{"compound": "AcZn2VN4", "space_group": "I-42m", "system": "+2% uniaxial strain along [001]", "method": "DFT (PBEsol)", "wavenumber of the lowest-lying optical phonon at the Brillouin zone centre (negative if imaginary) [cm-1]": 131.7, "orientationally averaged electronic relative permittivity εr,∞": 9.262, "n_avg (long-wavelength limit, mean over directions)": 3.043}
{"compound": "monoclinic IrSc2Ge3", "space_group": "Cm, monoclinic", "method": "r2SCAN meta-GGA", "plasma frequency ωp [eV]": 3.26, "r.m.s. Fermi speed [×10⁵ m/s]": 3.84, "ρλ [×10⁻¹⁶ Ω m²]": 18.9, "lowest free-carrier plasma energy [eV]": 2.86, "ωp,max [eV]": 3.76, "ρλ product along the best axis [×10⁻¹⁶ Ω m²]": 14.8}
{"compound": "ErAlGe", "space_group": "Cmcm", "method": "r²SCAN with spin–orbit coupling", "remark": "The undoped crystal's own electrons and holes change the coefficient by 10 μV/K or more up to 10²¹ per cm³ at 300 K, up to 10²¹ at 600 K and up to 10²¹ at 900 K, and the second set's often at heavier doping and lower temperature too. Those values hang on the overlap, and on giving electrons and holes the same relaxation time. r2SCAN can close a real gap", "thermopower S (undoped, c direction, 300 K) [μV/K]": 0, "thermopower S (undoped, c direction, 600 K) [μV/K]": -1, "thermopower S (undoped, c direction, 900 K) [μV/K]": -3}
{"compound": "tetragonal CuRh3Y2Si4", "space_group": "P-4m2, tetragonal", "method": "r2SCAN meta-GGA", "interband imaginary permittivity ε″ at 0.5 eV": 99, "interband imaginary permittivity ε″ at 0.75 eV": 63, "interband imaginary permittivity ε″ at 1 eV": 37, "interband imaginary permittivity ε″ at 1.25 eV": 23, "interband imaginary permittivity ε″ at 1.5 eV": 17, "interband imaginary permittivity ε″ at 2 eV": 9.9}